DFT results

r²SCAN predicts that Zr3In2C2 (P-3m1) has a unit cell volume (7 atoms) of 127.0 Å³.
GGA-PBEsol predicts that silver nickel silicide (AgNi₂Si) (I4/mcm) has a unit cell volume (16 atoms) of 199.1 Å³.
r²SCAN+rVV10 gives lead sulphide (PbS) (I4/mmm) a unit cell volume (Z = 4) of 227.8 Å³.
optB88-vdW predicts that Cd₂SSe (R3̄m) has a unit cell volume (hexagonal axes) of 265.3 Å³, a number of atoms in the cell of 12 and a volume per atom of 22.11 Å³.
GGA-PBEsol gives thallium sodium oxide (TlNaO) (P4/nmm) a unit cell volume of 120.7 Å³, a number of formula units Z of 2 and a volume per atom of 20.12 Å³.
GGA-PBE gives aluminum indium tungsten oxide (AlIn₅WO₁₂) (P1) a unit cell volume (19 atoms) of 234.0 Å³.
HSE gives bcc tantalum metal a unit cell volume of 36.12 Å³ and a number of atoms in the cell of 2.
PET-OMAD-S (machine-learned potential) gives intermetallic Ag₃ZnAl₆ (P3̄m1) a unit cell volume of 160.4 Å³ and a number of formula units Z of 1.
PET-OMat-S (machine-learned potential) gives Ca4Al2Mn2O11 (P4/mmm) (remark: not the ground state) a unit cell volume (Z = 1) of 213.1 Å³.
r²SCAN0 predicts that lithium fluorosilicate (Li₂SiF₆) (P312) has a unit cell volume of 85.59 Å³ and a number of atoms in the cell of 9.
r²SCAN+rVV10 gives thallium lead telluride (Tl₂PbTe₃) (P3̄m1) a unit cell volume of 197.1 Å³ and a number of formula units Z of 1.
r²SCAN predicts that Na2MnGeS4 (I-4) has a unit cell volume of 377.0 Å³ and a number of formula units Z of 2.